DFT results

Formula, Symmetry, Method, Remark, Result
cubic MnV2O4, -, DFT-r2SCAN, the magnetic order is undecided, net moment 3.00 μB/formula unit
Na2Nb3O6, #193, SCAN, -, net magnetic moment 0.00 μB per formula unit
CoAu2InSb, #156, DFT-r2SCAN, another spin order may be lower, magnetic moment per formula unit 2.05 μB
PtPdNiGa, #47, HISS, -, net magnetic moment per f.u. 0.94 Bohr magnetons
InMnVF6, #163, DFT-HSE06, another spin order may be lower, total magnetic moment per formula unit 7.00 μB
B2 HoRh, -, DFT-PBE, 4f moments left out, magnetic moment per formula unit 0.00 μB
MgZn7Ge4O16, P2, DFT-r2SCAN, -, total magnetic moment 0.00 μB per formula unit
arsenious oxide (As2O3), #9, HSE06+D3, -, total spin moment 0.00 μB/formula unit
Lu5FeAg4, P4/mmm, DFT-PBEsol, another spin order may be lower, magnetic moment 0.98 μB per formula unit
Nb2W3C3N2, #38, DFT-r2SCAN, -, total spin moment per formula unit 0.00 μB
Co4Pt5Cu, #123, DFT-PBEsol, another spin order may be lower, total magnetic moment 9.19 μB per formula unit
C22H20N2O18U2, #2, r²SCAN+rVV10, -, net magnetic moment 0.00 μB per formula unit